Simulation summary

DFT (r2SCAN) predicts that Y₂Cu₂O₂SeS (space group P4mm) has an rms vibrational amplitude of yttrium along a single axis at T = 0 K of 0.037 Å, an rms vibrational amplitude of copper along a single axis at T = 0 K of 0.058 Å, an rms vibrational amplitude of oxygen along a single axis at T = 0 K of 0.053 Å, an rms vibrational amplitude of selenium along a single axis at T = 0 K of 0.043 Å and an rms vibrational amplitude of sulfur along a single axis at T = 0 K of 0.052 Å.
TASK gives C₅H₁₃N₃O₃ (space group P1̄) (+1% biaxial strain in the (001) plane) a calculated smallest valence-to-conduction band gap at the same k-point of 4.636 eV.
DFT (r2SCAN) predicts that Mg₃TiO₂(BO₃)₂ (space group Pmc2₁) has a rigidity modulus of 72.6 GPa, an E of 187 GPa, a ν of 0.29, a density ρ of 3.33 g/cm³, a bulk modulus under hydrostatic loading of 147 GPa and a Ranganathan–Ostoja-Starzewski anisotropy index of 0.68. As measured, Mg3TiO2(BO3)2 (warwickite, Pnma) has a density of 3.35 g/cm³.
r2SCAN+rVV10 gives La₄PtPSe₂ (space group P2/m) a bulk modulus B of 71 GPa.